| compound | space group | method | result |
|---|---|---|---|
| rhombohedral ScSbI₆ | R3, No. 146 | PET-MAD-S 1.6+D3(BJ) (machine-learned potential) | unit-cell volume (hexagonal axes) 946.6 Å³; number of atoms in the cell 24 |
| rhombohedral Au₄Zr₉C₆ | R3̄m, No. 166 | r2SCAN | unit-cell volume (hexagonal axes) 908.6 Å³; number of atoms in the cell 57; volume per atom 15.94 Å³ |
| rhombohedral GaSc₃Se₃S₃ | R3, No. 146 | HSE06 | unit-cell volume (hexagonal axes) 659.3 Å³; number of atoms in the cell 30 |
| In2Ga5N7 | I-4m2 | PBEsol | unit-cell volume (28 atoms) 348.6 Å³ |
| demicheleite-(Br) (BiSBr) | Pnma | vdW-DF3-opt2 | unit-cell volume 325.3 Å³; number of atoms in the cell 12 |
| trigonal Tl₆TeS₂ | P31m, No. 157 | r2SCAN+rVV10 | unit-cell volume 276.1 Å³; number of atoms in the cell 9 |
| orthorhombic AlHf₅ | Cmmm, No. 65 | HSE06 | unit-cell volume 256.7 Å³; number of atoms in the cell 12 |
| Ba4Zr3S10 | I4/mmm | r2SCAN+SOC | unit-cell volume (34 atoms) 901.7 Å³ |
| monoclinic Bi₂In₂Sr₂Sb | C2/m, No. 12 | r2SCAN+rVV10 | unit-cell volume (14 atoms) 463.8 Å³ |
| hexagonal iron monoboride (FeB) | P6̄m2, No. 187 | r2SCAN | unit-cell volume (2 atoms) 16.06 Å³; volume per atom 8.030 Å³ |
| Ta2NbPO2 | Pm | PBEsol | unit-cell volume (6 atoms) 79.62 Å³ |
| tetragonal Ba₅SbI₄ | I4/m, No. 87 | r2SCAN+rVV10 | unit-cell volume 845.2 Å³; number of atoms in the cell 20 |
| hexagonal gold monoselenide (AuSe) | P6₃mc, No. 186 | PBE+D4 | unit-cell volume (Z = 2) 100.1 Å³; volume per atom 25.03 Å³ |
| hexagonal GaPd₅ | P6̄2m, No. 189 | PBEsol | unit-cell volume 86.61 Å³; number of formula units Z 1; volume per atom 14.44 Å³ |
| orthorhombic InRuAs₂ | Cmmm, No. 65 | r2SCAN+rVV10 | unit-cell volume 155.9 Å³; number of formula units Z 2 |
| Mn2AuZn | P4/mmm | PBE | unit-cell volume (Z = 1) 60.65 Å³; volume per atom 15.16 Å³ |